r2SCAN gives a self-trapped hole in Sm(IO3)3 (P21/c) an energy gain of the trapped state over the delocalized state of 0.79 eV, an energy level above the valence band maximum of 2.33 eV and a lattice distortion energy of 1.54 eV.
r2SCAN+rVV10 gives a small electron polaron in cadmium zinc telluride (Cd<sub>2</sub>ZnTe<sub>3</sub>) (Cc) (remark: no self-trapped carrier was found) an energy gain of the trapped state over the delocalized state of 0.00 eV.
r2SCAN predicts that a self-trapped hole in Ag3AuSeS (I213) (remark: no self-trapped carrier was found) has an energy gain of the trapped state over the delocalized state of 0.00 eV.
r2SCAN+rVV10 gives a self-trapped electron in CuP2Se (Pbca) (remark: no self-trapped carrier was found) an energy gain of the trapped state over the delocalized state of 0.00 eV.
r2SCAN gives a self-trapped hole polaron in barium scandium oxide (Ba<sub>3</sub>Sc<sub>4</sub>O<sub>9</sub>) (R-3m) an energy gain of the trapped state over the delocalized state of 0.41 eV, an energy level above the valence band maximum of 1.73 eV and a lattice distortion energy of 1.32 eV.
r2SCAN gives a small electron polaron in barium calcium fluoride (Ba<sub>2</sub>CaF<sub>6</sub>) (Immm) (remark: the carrier may be free) an energy gain of the trapped state over the delocalized state of 0.68 eV, a level depth from the CBM (E<sub>CBM</sub> − E) of 2.10 eV and a lattice distortion energy of 1.42 eV.
r2SCAN gives a self-trapped electron in ScGeSbO6 (P42nm) (remark: no self-trapped carrier was found) an energy gain of the trapped state over the delocalized state of 0.00 eV.
r2SCAN gives a self-trapped electron in BeSiAsP (I212121) (remark: no self-trapped carrier was found) an energy gain of the trapped state over the delocalized state of 0.00 eV.